{"compound": "ZrNb3O6", "space_group": "R-3, No. 148", "system": "electron carriers", "method": "r²SCAN + SOC", "remark": "The undoped crystal's own electrons and holes change the coefficient by 10 μV/K or more up to 10¹⁸ per cm³ at 900 K, and the second set's often at heavier doping and lower temperature too. Those values hang on the gap, and on giving electrons and holes the same relaxation time. r2SCAN usually makes a gap too narrow. HSE06 gives these bands a gap of 1.93 eV", "Seebeck coefficient S at T = 900 K and doping concentration 1e+18 cm⁻³ [μV/K]": -377, "Seebeck coefficient S at T = 900 K and doping concentration 1e+19 cm⁻³ [μV/K]": -562, "Seebeck coefficient S at T = 900 K and doping concentration 1e+20 cm⁻³ [μV/K]": -370, "Seebeck coefficient S at T = 900 K and doping concentration 1e+21 cm⁻³ [μV/K]": -162}
{"compound": "AgAlSnSe4", "space_group": "I-4, No. 82", "system": "electron carriers", "method": "HSE06 + SOC", "Seebeck coefficient S at T = 900 K and doping concentration 1e+18 cm⁻³ [μV/K]": -463, "Seebeck coefficient S at T = 900 K and doping concentration 1e+19 cm⁻³ [μV/K]": -273, "Seebeck coefficient S at T = 900 K and doping concentration 1e+20 cm⁻³ [μV/K]": -135}
{"compound": "DyAsS", "space_group": "Pnma, No. 62", "system": "electron carriers", "method": "r²SCAN + SOC", "remark": "The undoped crystal's own electrons and holes change the coefficient by 10 μV/K or more up to 10¹⁹ per cm³ at 300 K, up to 10²⁰ at 600 K and up to 10²⁰ at 900 K, and the second set's often at heavier doping and lower temperature too. Those values hang on the gap, and on giving electrons and holes the same relaxation time. r2SCAN usually makes a gap too narrow. In the DFT code and without spin-orbit coupling, HSE06 gives these bands a gap of 0.03 eV", "Seebeck coefficient S at T = 900 K and doping concentration 1e+18 cm⁻³ [μV/K]": -74, "Seebeck coefficient S at T = 900 K and doping concentration 1e+19 cm⁻³ [μV/K]": -94, "Seebeck coefficient S at T = 900 K and doping concentration 1e+20 cm⁻³ [μV/K]": -162, "Seebeck coefficient S at T = 900 K and doping concentration 1e+21 cm⁻³ [μV/K]": -67}
{"compound": "Sr3Al4O9", "space_group": "P-1, No. 2", "system": "electron carriers", "method": "HSE06 + SOC", "Seebeck coefficient S at T = 900 K and doping concentration 1e+18 cm⁻³ [μV/K]": -528, "Seebeck coefficient S at T = 900 K and doping concentration 1e+19 cm⁻³ [μV/K]": -331, "Seebeck coefficient S at T = 900 K and doping concentration 1e+20 cm⁻³ [μV/K]": -151}